Calculated properties

We ran r2SCAN shifted to the HSE06 gap with spin–orbit coupling on orthorhombic InCuBi2Se5 (No. 36) and found that its static refractive index n(0) is 3.96, its ε∞ is 15.7, its refractive index at a wavelength of 589 nm is 4.40, its optical birefringence (λ → ∞) is 0.242, its 589 nm birefringence is 0.740 and its optical absorption edge at 1 μm⁻¹ (direct transitions only) is 0.99 eV. We ran HSE06 on F_i at the PtSi(001)/Si(001) interface (0.84×10¹⁴ per cm²) (remark: another sort of site lies lower; an idealized interface; the same calculation in r2SCAN failed its lab check) and found that its Schottky barrier height for electrons is 0.93 eV and its p-type SBH is 0.22 eV.